Crystal	Symmetry	Method	Remark	Total spin moment [μB/formula unit]
LiGeBr3	R-3	PBEsol	-	0.00
tI-Na2ZnSn5	-	PBE	-	0.00
pseudobrookite-type FeTi2O5	-	r2SCAN+U	-	0.00
Cr2As	Fm-3m	MGGAC	not the ground state	6.45
Ni2MnIn	Fm-3m	PBE	-	4.24
InVO2	R-3m	HSE06	another spin order may be lower	2.00
Ba2ZnCuP2	P-6m2	r2SCAN+rVV10	-	0.41
clinopyroxene CaCoSi2O6	-	r2SCAN	other calculations of this phase find no net moment	3.0